First-principles data

DFT-LDA run on calcium diazenide (I4/mmm) finished: volume = 11.9 Å³ per atom
DFT-LDA run on Pb7SnTe8 (Fm-3m) finished: volume = 31.9 Å³ per atom
r2SCAN+rVV10 shifted to the HSE06 gap run on RbGdSe4 (P4/nbm) finished: theoretical onset above band gap = 0.93 eV, onset of direct absorption at 10 per μm = 2.65 eV, direct absorption at 589 nm = 0.00 per μm, efficiency of an ideal solar cell 0.5 μm thick by direct absorption = 9.1 %
r2SCAN shifted to the HSE06 gap with spin–orbit coupling run on zinc gallium telluride (I-42m) finished: refractive index at 589 nm (across c) = 3.49, refractive index at 589 nm (along c) = 3.54
r2SCAN meta-GGA run on La2IrPd3As4 (P-4m2), 193Ir Mössbauer spectrum finished: isomer shift against Ir metal (Ir) = -0.90 mm/s
r2SCAN meta-GGA run on LaYRh4 (F-43m) finished: electrons per atom (filled shells, La 5d) = 2.3, band centre from the Fermi level (filled shells, La 5d) = -2.63 eV, electrons per atom (filled shells, La 4f) = 0.2, band centre from the Fermi level (filled shells, La 4f) = -1.90 eV, electrons per atom (filled shells, Y 4d) = 2.0, band centre from the Fermi level (filled shells, Y 4d) = -2.57 eV
r2SCAN meta-GGA run on NiPt8 (I4/mmm) finished: net moment = 0.32 μB per atom
HSE06 with spin–orbit coupling run on RbNaTiO3 (C2/c), conduction-band electrons finished: Seebeck coefficient at 300 K (doping 1e+18 per cm³) = -590 μV/K, Seebeck coefficient at 300 K (doping 1e+19 per cm³) = -393 μV/K, Seebeck coefficient at 300 K (doping 1e+20 per cm³) = -207 μV/K, Seebeck coefficient at 300 K (doping 1e+21 per cm³) = -76 μV/K
r2SCAN+rVV10 with HSE06 band edges run on MgHg3Se4 (P-43m), La on Hg's site, in the growth that favours it most finished: formation energy with Fermi level at valence band top (charge +1) = 0.45 eV, formation energy with Fermi level at valence band top (charge 0) = 1.21 eV
r2SCAN meta-GGA run on Y6PtS4 (Cmcm) finished: energy above hull = 0.0 meV/atom, cohesive energy = 5.77 eV/atom, density = 5.68 g/cm³, formation energy with spin-orbit coupling = -1.933 eV/atom
r2SCAN meta-GGA run on Ga6N3P2As (Pm), neutral N vacancy (V_N) (site 3 of 3), supercell size: 24 atoms finished: density of states within about 0.4 eV of the Fermi level = 0.130 states/eV per atom
DFT (PBEsol) run on ZnSc2SnN4 (I-4) finished: elastic constant C33 = 177.5 GPa, elastic constant C44 = 73.86 GPa, Poisson's ratio (Hill average) = 0.356, longitudinal speed of sound in a polycrystal = 6.461 km/s, transverse speed of sound in a polycrystal = 3.058 km/s, elastic Debye temperature = 427.2 K